compound  symmetry  case  functional  remark  number of unpaired electrons per defect of charge +1  number of unpaired electrons per defect of charge 0
tetragonal ZnGa2S4  P-42m, tetragonal  Si replacing Ga (Si_Ga)  r2SCAN with HSE06 band edges  further charges may be stable  0.00  1